Calculations on monoclinic As4Ca2HfTi in P2/m, no. 10 with r2SCAN yield a cell volume per atom of 22.0 Å³ per atom.

With r²SCAN+rVV10, we obtain for C15 PrPt2 (110) on tetragonal MnIr (112) an interface separation energy of 4.20 J m-2, a d_min (film–substrate) of 2.67 Å and a CPD of -1.08 eV.

Calculations on monoclinic AlGe2Sr2 in C2/m, no. 12 with r2SCAN yield a CIELAB lightness of 71, a redness (a*) of 0.00, a b* of -1 and a colour coordinate C* (CIELAB) of 1.

Calculations on tetragonal barium peroxide in I4/mmm, no. 139 with mBJ yield a calculated band gap of 4.06 eV.

Calculations on cubic sodium chloride (100) on top of rhombohedral bismuth telluride (0001) with r²SCAN+rVV10 with HSE06 band edges yield a VBO (film relative to the substrate) of -2.18 eV and a CBO (film relative to the substrate) of 4.24 eV.

Calculations on hexagonal GaNiPtY in P6_3mc, no. 186 with r2SCAN yield an interband ε_2 at 3 eV of 8.8 and an interband ε_2 at 5 eV of 8.4.

With r²SCAN+rVV10, we obtain for MoO(P2O7) in C2/m (at 300 K) an ω at 50% κ_ph accumulation of 72 cm^-1 and an ω at 90% κ_ph accumulation of 358 cm^-1.

With r2SCAN, we obtain for Pt in place of Ni at the interface of NiSi(212) on Si(001) (1.69×10¹⁴ per cm²) (remark: an idealized interface; this method failed its lab check) a ΔSBH for electrons (doped − undoped) of 0.01 eV.